First-principles data

PET-OMAD-S (machine-learned potential) run on NbPtSi in Pnma finished: cell volume V = 179.6 Å³, number of formula units Z = 4
MACE-MPA-0 (machine-learned potential) run on Fe5Pd in P-3m1 finished: unit-cell volume (Z = 1) = 76.59 Å³
rVV10 run on HfZr2S2Te4 in Cm finished: volume of the conventional unit cell (18 atoms) = 521.4 Å³, volume per atom = 28.96 Å³
r2SCAN run on ScInO3 in R-3 finished: unit-cell volume (hexagonal axes) = 366.3 Å³, number of atoms in the cell = 30, volume per atom = 12.21 Å³
PBEsol run on SrO3 in Aea2 finished: conventional cell volume = 224.6 Å³, number of atoms in the cell = 16
PET-OMAD-S (machine-learned potential) run on Ti4MoAl3 in I4/mmm finished: volume of the conventional unit cell (16 atoms) = 249.8 Å³, volume per atom = 15.61 Å³
r2SCAN+rVV10 run on BiPdO2Br in Cmcm finished: unit-cell volume = 364.2 Å³, number of atoms in the cell = 20
r2SCAN run on Sc4RuIn in C2/c finished: cell volume = 549.6 Å³, number of atoms in the cell = 24
r2SCAN run on InGa2N3 in Cc finished: volume of the unit cell = 303.4 Å³, number of formula units Z = 4
PBE run on Sr2RuTaO6 in P4/mmm finished: unit cell volume = 129.9 Å³, number of formula units Z = 1, volume per atom = 12.99 Å³
r2SCAN run on YAu6Zn6 in P6/mmm finished: volume of the unit cell (13 atoms) = 216.6 Å³
r2SCAN run on Sc6PtBi2 in P-62m finished: conventional cell volume = 211.1 Å³, number of formula units Z = 1, volume per atom = 23.46 Å³
r2SCAN run on Pd2PtSn8 in P-1 finished: cell volume (Z = 1) = 272.9 Å³
PET-OMAD-S (machine-learned potential) run on NaLuTe2 in P-6m2 finished: volume of the conventional unit cell (Z = 4) = 469.7 Å³
PBEsol run on ScYAl2N4 in P2/m finished: unit cell volume (8 atoms) = 84.32 Å³
r2SCAN run on Ba2AgMg4Al3 in P-4m2 finished: cell volume = 276.0 Å³, number of formula units Z = 1
rev-vdW-DF2 run on MnPt2O6 in P-31m finished: unit cell volume (9 atoms) = 103.2 Å³, volume per atom = 11.46 Å³
r2SCAN+rVV10 run on NaPb2ScCl8 in P2/m finished: conventional cell volume (Z = 1) = 336.0 Å³, volume per atom = 28.00 Å³
PBEsol run on SnB2TiS6 in R-3 finished: unit-cell volume (hexagonal axes) = 585.6 Å³, number of formula units Z = 3, volume per atom = 19.52 Å³
PET-MAD-S 1.6 (machine-learned potential) run on Rb2NaCoH6 in P-3m1 finished: unit cell volume (Z = 1) = 159.9 Å³
B3LYP run on Pb2VO2(SeO3)2Cl in P2_1 finished: volume of the conventional unit cell = 481.6 Å³, number of formula units Z = 2
RPBE run on BaCd2S3 in Cmmm finished: cell volume V = 364.2 Å³, number of atoms in the cell = 12
PBEsol run on HfNiZn2 in F-43m finished: unit cell volume = 227.0 Å³, number of formula units Z = 4, volume per atom = 14.19 Å³
r2SCAN+rVV10 run on PbSnSe2 in Cm finished: volume of the conventional unit cell = 230.6 Å³, number of atoms in the cell = 8, volume per atom = 28.83 Å³
r2SCAN run on Zr5NbAu2 in P-4m2 finished: unit cell volume = 162.3 Å³, number of atoms in the cell = 8
LDA run on hexagonal Mg2Ni finished: cell volume (18 atoms) = 288.0 Å³
HSE06 run on InSbS2 in P4/mmm finished: unit cell volume = 91.47 Å³, number of formula units Z = 1
HSE06 run on Sr2CaSe3 in Cmcm finished: unit cell volume (24 atoms) = 708.2 Å³, volume per atom = 29.51 Å³
PET-MAD-S 1.6 (machine-learned potential) run on CdHgMg3Se5 in Imm2 finished: unit-cell volume = 549.7 Å³, number of formula units Z = 2
r2SCAN run on Zr2B in R-3m finished: unit cell volume (hexagonal axes, 18 atoms) = 306.0 Å³
PBE+U run on MgCdCrO4 in Imma finished: unit cell volume (28 atoms) = 339.9 Å³
r2SCAN run on PbBe3TeSSe2 in Cm finished: cell volume = 347.8 Å³, number of atoms in the cell = 16, volume per atom = 21.74 Å³